{"formula": "orthorhombic CdInCrS₄", "sg": "Imma, orthorhombic", "xc": "r²SCAN", "unit cell volume (Z = 4) [Å³]": 596.7, "volume per atom [Å³]": 21.31}
{"formula": "rhombohedral YAlCO", "sg": "R3̄m, rhombohedral", "xc": "SevenNet-l3i5+D3(BJ) (machine-learned potential)", "unit cell volume (hexagonal axes) [Å³]": 318.0, "number of formula units Z": 6}
{"formula": "tetragonal MgTiGa₂", "sg": "P4/mmm, tetragonal", "xc": "r²SCAN", "unit cell volume [Å³]": 64.70, "number of formula units Z": 1}
{"formula": "cubic Cs₂GeF₆", "sg": "Fm3̄m, cubic", "xc": "r²SCAN", "unit cell volume [Å³]": 727.6, "number of atoms in the cell": 36}
{"formula": "monoclinic Fe₄Pt₃Cu₂", "sg": "C2/m, monoclinic", "xc": "PET-OMat-S (machine-learned potential)", "unit cell volume [Å³]": 240.0, "number of formula units Z": 2}
{"formula": "orthorhombic Li₂GeO₃", "sg": "Cmc2₁, orthorhombic", "xc": "PBEsol", "unit cell volume [Å³]": 254.9, "number of formula units Z": 4, "volume per atom [Å³]": 10.62}
{"formula": "monoclinic La₂V₂Si₃", "sg": "C2/m, monoclinic", "xc": "PET-OMat-S (machine-learned potential)", "unit cell volume (Z = 2) [Å³]": 319.0}
{"formula": "tetragonal MgSnO₂", "sg": "P4mm, tetragonal", "xc": "MACE-MPA-0+D3(BJ) (machine-learned potential)", "unit cell volume (4 atoms) [Å³]": 68.53}
{"formula": "tetragonal MgHfPd₂Sb₂", "sg": "I4̄2d, tetragonal", "xc": "r²SCAN", "unit cell volume [Å³]": 505.4, "number of formula units Z": 4}
{"formula": "tetragonal Cu₂SnGeP₄", "sg": "I4̄, tetragonal", "xc": "SOGGA11", "unit cell volume (16 atoms) [Å³]": 321.7}
{"formula": "monoclinic Ni₃RhCu₂", "sg": "C2/c, monoclinic", "xc": "r²SCAN", "unit cell volume [Å³]": 275.0, "number of atoms in the cell": 24}
{"formula": "orthorhombic Sc₂CuAgTe₄", "sg": "Ima2, orthorhombic", "xc": "HSE06", "unit cell volume (32 atoms) [Å³]": 831.4, "volume per atom [Å³]": 25.98}
{"formula": "cubic Ni₂ZnAl", "sg": "Fm3̄m, cubic", "xc": "r²SCAN", "unit cell volume [Å³]": 186.4, "number of formula units Z": 4}
{"formula": "orthorhombic W₃VSi₅", "sg": "Imm2, orthorhombic", "xc": "SevenNet-0 (machine-learned potential)", "unit cell volume (18 atoms) [Å³]": 247.2}
{"formula": "rhombohedral Ti₃CrTe₆", "sg": "R3̄, rhombohedral", "xc": "r²SCAN", "unit cell volume (hexagonal axes, Z = 3) [Å³]": 786.3}
{"formula": "Pt7Ag8Sn", "sg": "R-3m", "xc": "r²SCAN", "unit cell volume (hexagonal axes, Z = 3) [Å³]": 786.2}
{"formula": "cubic KSrIn₃P₄", "sg": "P4̄3m, cubic", "xc": "MACE-MPA-0 (machine-learned potential)", "unit cell volume [Å³]": 280.9, "number of formula units Z": 1}
{"formula": "tetragonal Ba₂CaWO₆", "sg": "I4/m, tetragonal", "xc": "r²SCAN", "unit cell volume (Z = 2) [Å³]": 296.6, "volume per atom [Å³]": 14.83}
{"formula": "LaCu2P2", "sg": "P4/nmm", "xc": "r²SCAN", "unit cell volume (Z = 2) [Å³]": 167.9}
{"formula": "monoclinic Zn₄P₂SbAs₅", "sg": "Cm, monoclinic", "xc": "PBEsol", "unit cell volume [Å³]": 533.5, "number of atoms in the cell": 24, "volume per atom [Å³]": 22.23}
{"formula": "Li2InSn", "sg": "Fm-3m", "xc": "r²SCAN", "unit cell volume (Z = 4) [Å³]": 310.8}
{"formula": "monoclinic CuCdBS₃", "sg": "Cm, monoclinic", "xc": "HSEsol", "unit cell volume (24 atoms) [Å³]": 407.0}
{"formula": "cubic K₂MgGa₃F₁₂", "sg": "Pn3̄m, cubic", "xc": "r²SCAN", "unit cell volume [Å³]": 490.3, "number of formula units Z": 2}
{"formula": "PtPdGeSi", "sg": "Pmc21", "xc": "PBEsol", "unit cell volume [Å³]": 122.9, "number of atoms in the cell": 8, "volume per atom [Å³]": 15.36}